Computed values

PET-OMat-S (machine-learned potential) predicts that ZrPd4Al3 (R-3m) has a conventional cell volume (hexagonal axes, Z = 3) of 379.3 Å³.
r2SCAN meta-GGA predicts that ScHfN2 (P4/mmm, #123) has a volume of the unit cell of 45.58 Å³ and a number of atoms in the cell of 4.
DFT-LDA predicts that WSeTe (P-6m2, #187) has a unit-cell volume of 130.9 Å³ and a number of atoms in the cell of 6.
GGA-PBE predicts that NaCl-type ScS has a conventional cell volume of 142.4 Å³, a number of formula units Z of 4 and a volume per atom of 17.80 Å³.
MACE-MPA-0 (machine-learned potential) gives MgCdSn2O6 (Pm, #6) a cell volume V (10 atoms) of 146.2 Å³.
GGA-PBEsol gives NaTaN2 (I-42d, #122) a cell volume V (Z = 4) of 249.3 Å³.
DFT-LDA gives WMo3N4 (Imm2) a unit cell volume of 157.4 Å³, a number of formula units Z of 2 and a volume per atom of 9.836 Å³.
GGA-PBEsol predicts that MnPd2Ga (I4/mmm, #139) has a volume of the unit cell (Z = 2) of 112.4 Å³ and a volume per atom of 14.05 Å³.
r2SCAN meta-GGA predicts that ordered GaAs0.2Sb0.8 (Cm, #8) has a cell volume (20 atoms) of 551.1 Å³.
revPBE+D3 gives almandine (Fe3Al2Si3O12) (remark: D3 may have made this false) a cell volume V of 1536 Å³ and a number of formula units Z of 8.
r2SCAN meta-GGA predicts that Sr5Pd2Sn (I4/mcm, #140) has a cell volume of 1068 Å³, a number of atoms in the cell of 32 and a volume per atom of 33.37 Å³.
MACE-MPA-0 (machine-learned potential) predicts that Y3PtAg2 (P4/mmm) has a unit cell volume (6 atoms) of 140.0 Å³ and a volume per atom of 23.33 Å³.